DFT results

* Rb2PbGe (C2), temperature: 300: r2SCAN+rVV10 phonon thermal conductivity along the c axis at 300 K from r2SCAN Boltzmann transport calculations 0.24 W m-1 K-1
* Nb5Fe (P4/mmm): HSEsol electronic density of states near the Fermi level (within about 0.2 eV) 0.828 states/eV per atom, spin polarisation in the vicinity of the Fermi level 4.16 %, largest on-site spin moment 2.726 μB
* C22H16CuN10O6 (P-1): r2SCAN+rVV10 E_VBM − E_VBM(opposite spin) 0.13 eV, opposite-spin CBM relative to the overall CBM 0.82 eV
* ScPdPt6 (P4/mmm): DFT (r2SCAN) occupation n_3d per Sc atom 1.8, band center ε_3d − EF of occupied Sc states -3.23 eV, occupation n_4d per Pd atom 9.3, band center ε_4d − EF of occupied Pd states -2.58 eV, occupation n_5d per Pt atom 8.9, band center ε_5d − EF of occupied Pt states -3.36 eV
* Mg3Ni9GeC2 (P-3m1): DFT (r2SCAN) volume-specific absorption cross-section σ_abs/V of a small sphere in H₂O (400–700 nm) 24 μm²/μm³, volume-specific absorption cross-section σ_abs/V of a small sphere in H₂O (700–1350 nm) 5.1 μm²/μm³
* CeHg3 (P63/mmc): MACE-MPA-0 (machine-learned potential) formation energy -0.31 eV per atom
* kesterite Cu2ZnSnSe4, Zn_{Cu}, at (0, 0, 0) on Wyckoff site 2a, growth optimized to form this defect: r2SCAN with HSE06 band edges formation energy E_f of the defect with charge +1 for a Fermi level at the top of the valence band -0.12 eV, formation energy E_f of the defect with charge 0 for a Fermi level at the top of the valence band 0.66 eV
* Pna21 ZnGeN2(010) on Fm-3m Ba2MgWO6(111): r2SCAN+rVV10 ideal work of separation 1.34 J/m^2, shortest distance across the interface 1.88 angstrom, interfacial dipole energy 3.30 eV
* Na2Zn2Si2O7 (Ama2), holes: r2SCAN with spin–orbit coupling thermopower at 900 K for a doping level of 1e+18 cm⁻³ 833 μV/K, thermopower at 900 K for a doping level of 1e+19 cm⁻³ 634 μV/K, thermopower at 900 K for a doping level of 1e+20 cm⁻³ 436 μV/K, thermopower at 900 K for a doping level of 1e+21 cm⁻³ 237 μV/K
* YScFe4B4 (P4/mmm): DFT (r2SCAN) occupation n_4d per Y atom 2.1, band center ε_4d − EF of occupied Y states -3.26 eV, occupation n_3d per Sc atom 1.8, band center ε_3d − EF of occupied Sc states -2.85 eV, occupation n_3d per Fe atom 6.7, band center ε_3d − EF of occupied Fe states -2.73 eV
* SnV2O6 (P42/mnm): hybrid DFT (HSE06) calculated band gap 2.41 eV
* In7Cr9S24 (Cm): DFT (r2SCAN) modulus of rigidity (G) 31.5 GPa, tensile modulus 82.0 GPa, Poisson's ratio σ 0.30, volumetric mass density 4.09 g/cm3, K 68.4 GPa, Ranganathan–Ostoja-Starzewski anisotropy index 0.61